Simulation summary

TiCuSb (space group I4/mmm)
functional: PBEsol+DMFT
Sommerfeld coefficient γ: 4.605 mJ/(mol K²)

CaNiN (space group P4/mmm, No. 123)
functional: PBEsol+DMFT
Sommerfeld coefficient γ: 5.199 mJ/(mol K²)

TiV2TaC4 (space group R3m, No. 160)
functional: PBEsol+DMFT
Sommerfeld coefficient γ: 9.648 mJ/(mol K²)

La2RuZn4 (space group P4/nmm, No. 129)
functional: PBEsol+DMFT
Sommerfeld coefficient γ: 4.991 mJ/(mol K²)

B20 MnSi (space group P213), -1% biaxial strain in the (110) plane
functional: PBEsol+DMFT
Sommerfeld coefficient γ: 10.552 mJ/(mol K²)
experiment: unstrained MnSi (P213): Sommerfeld coefficient 38 mJ/(mol K²) (early sample of moderate quality, heat capacity)

Ti2MnFe (space group P4/mmm), (110) surface, 6.2 Å film
functional: PBEsol+DMFT
Sommerfeld coefficient γ: 40.72 mJ/(mol K²)

Mo2Si (space group P-31m, No. 162)
functional: PBEsol+DMFT
Sommerfeld coefficient γ: 3.126 mJ/(mol K²)

Nb (space group Cccm)
functional: PBEsol+DMFT
Sommerfeld coefficient γ: 2.760 mJ/(mol K²)
experiment: Nb (bcc, Im-3m): Sommerfeld coefficient 7.79 mJ/(mol K²)

WPtNi2 (space group I-4m2, No. 119), (100) surface, slab thickness = 3.6 Å
functional: PBEsol+DMFT
Sommerfeld coefficient γ: 9.952 mJ/(mol K²)

RuCo2Al3 (space group P4/mmm, No. 123)
functional: PBEsol+DMFT
Sommerfeld coefficient γ: 6.072 mJ/(mol K²)

Lu2Pd2Ge (space group Immm, No. 71)
functional: PBEsol+DMFT
Sommerfeld coefficient γ: 5.955 mJ/(mol K²)

YCoAl2 (space group Cmcm, No. 63)
functional: PBEsol+DMFT
Sommerfeld coefficient γ: 9.216 mJ/(mol K²)